formula; symmetry; system; theory; remark; result
CaLaIn4; Imm2; -2% [100] uniaxial strain; DFT (r2SCAN); -; "longest Ca bond length in the first coordination shell 3.477 angstrom; average lateral strain 0.665 %"
K3CmSb2O6; P-3m1; -; DFT (r2SCAN); -; "average Bader volume per K atom 19.8 Å^3; average Bader volume of Cm 17.2 Å^3; average Bader volume per Sb atom 26.7 Å^3; average Bader volume per O atom 17.2 Å^3"
amorphous hafnium scandium silicon oxynitride (Sc/(Hf+Sc+Si) = 0.12, Si/(Hf+Sc+Si) = 0.06, N/(N+O) = 0.3); -; -; r2SCAN+rVV10; a learned potential made the glass; "harmonic specific heat at 100 K 0.118 J/g·K; harmonic specific heat at 150 K 0.174 J/g·K; harmonic specific heat at 200 K 0.219 J/g·K; harmonic specific heat at 250 K 0.253 J/g·K; harmonic specific heat at 300 K 0.278 J/g·K; harmonic specific heat at 400 K 0.311 J/g·K"
Fm-3m KI(100)/P4/nmm WO3(001) interface; -; -; r2SCAN+rVV10; -; "work of separation W_sep 0.23 J/m^2; shortest interfacial contact distance 2.76 angstrom; interface dipole potential -0.91 eV"
NaLa2InSe4; P2/m; -; r2SCAN+rVV10; -; "sodium electric field gradient (Vzz) -0.149 ×10²¹ V/m²; η of the EFG at Na 0.66; Na NQCC (absolute value) 0.375 MHz; highest NQR transition frequency for Na 0.201 MHz; indium electric field gradient (Vzz) -0.86 ×10²¹ V/m²; η of the EFG at In 0.42"
V5W4Ru; P4/mmm; -; DFT (r2SCAN); metallic, and in good metals electrons carry most of the heat; "B/G ratio 2.98; speed of longitudinal sound waves 5.47 km/s; transverse sound velocity 2.64 km/s; mean acoustic wave velocity 2.96 km/s; characteristic Debye temperature Θ 364 K; κ_min 1.0 W/(m K)"
interface between amorphous Y0.8Ti0.2O1.6 and GaN; -; -; r2SCAN with hybrid band edges; a learned potential made the glass; valence band step from the insulator to the semiconductor 1.162 eV
dolomite-type SrSn(BO3)2; R-3; mobile electrons; r2SCAN with spin–orbit coupling; -; "maximum power factor divided by relaxation time at 300 K 3.5 ×10¹⁰ W/(m K² s); maximum power factor divided by relaxation time at 600 K 9.8 ×10¹⁰ W/(m K² s); maximum power factor divided by relaxation time at 900 K 18 ×10¹⁰ W/(m K² s)"
lithium sodium sulfate; I-4; using the NaLiSeO4 cell parameters; MACE-MPA-0 (machine-learned potential); without LO-TO splitting; ω_max(Γ) 1017 1/cm
Nb5Ge; Cmmm; (010) surface; DFT (r2SCAN); -; γ_surf 1.85 J/m^2
Pnma NiSi(001)/Ia-3d Y3Al5O12(110) interface; -; -; r2SCAN+rVV10; -; shortest interfacial contact distance 1.67 angstrom
LaIrSb2; Cmmm; -; r2SCAN+rVV10; -; mean imaginary part of the interband dielectric function from 800 to 2500 nm 18
CaLaCu4; Immm; -; DFT (r2SCAN); -; "superconducting gap parameter Δ 0.066 meV; London penetration depth λL 54 nm; coherence length ξ 1100 nm; γ (with electron-phonon mass enhancement) 13 mJ/(K² mol of formula units); spin-summed density of states at the Fermi energy 0.62 per eV per atom; plasma energy ħω_p 4.4 eV"
Sc5As4S; I4/m; Sb substituting for As, 1 in 16; r2SCAN+SOC; doubtful: it includes the strain energy of another functional's geometry; substitutional energy 1.39 eV
Ta3CAs; Cmcm; -; DFT (r2SCAN); -; "absorptive part of the interband relative permittivity at 0.5 eV 67; absorptive part of the interband relative permittivity at 0.75 eV 41; absorptive part of the interband relative permittivity at 1 eV 42; absorptive part of the interband relative permittivity at 1.25 eV 42; absorptive part of the interband relative permittivity at 1.5 eV 27; absorptive part of the interband relative permittivity at 2 eV 16"
Y7Co2Bi2; Imm2; -; DFT (r2SCAN); -; density of electronic states at εF 0.62 per eV per atom